Computed values

tetragonal intermetallic MnFeNi₄Ga₂ (#123); LDA; magnetic moment per formula unit 6.90 μB
zircon-type ScAsO4 (I41/amd); r²SCAN+rVV10; magnetic moment per formula unit 0.00 μB